Simulation summary

## monoclinic InSb3Te6 [P21/m]
r2SCAN+rVV10 results
LTC in the direction of easiest heat flow at 300 K from the phonon Boltzmann equation at the r2SCAN level: 1.00 W m-1 K-1

## tetragonal AgCuPO4 [I-4]
r²SCAN results
√⟨u²⟩ per Cartesian component for Ag at 0 K: 0.045 Å
√⟨u²⟩ per Cartesian component for Cu at 0 K: 0.046 Å
√⟨u²⟩ per Cartesian component for P at 0 K: 0.042 Å
√⟨u²⟩ per Cartesian component for O at 0 K: 0.061 Å

## P-31m Ta2N(0001) on Pa-3 SrN2O6(111)
r2SCAN+rVV10 results
shortest nearest-neighbor distance across the interface: 1.87 Å
interface dipole potential: -0.06 eV

## cubic Zr3NbO [Pm-3m]
r²SCAN results
net spin moment: 0.00 μB per atom

## MnPd4In [C2/m]
r²SCAN results
shear modulus G: 45.6 GPa
Young's modulus (Y): 124 GPa
Poisson's ratio: 0.36
theoretical density: 10.5 g cm⁻³
bulk modulus B: 150 GPa
universal anisotropic index: 1.7

## orthorhombic Sc2TiRh3 [Cmmm]
r²SCAN results
remark: metallic, and in good metals electrons carry most of the heat
ratio of bulk modulus to shear modulus: 5.99
vl: 5.01 km/s
sound velocity vT (shear mode): 1.85 km/s
average sound speed v_avg: 2.10 km/s
Debye temperature θD: 248 K
minimum lattice thermal conductivity κ_min: 0.76 W m-1 K-1

## hexagonal Ti3ZnN [P63/mmc]
r²SCAN results
Im ε_inter at ħω = 0.5 eV: 21
Im ε_inter at ħω = 0.75 eV: 34
Im ε_inter at ħω = 1 eV: 33
Im ε_inter at ħω = 1.25 eV: 25
Im ε_inter at ħω = 1.5 eV: 26
Im ε_inter at ħω = 2 eV: 25

## zircon-type HfSiO4, (B_Si + B_Si) complex
r²SCAN results
remark: the host may rearrange around B_Si–B_Si(+1); a lower state of B_Si–B_Si(+1) may be missing
charge-state transition level (+1/−2) referenced to the VBM: 0.74 eV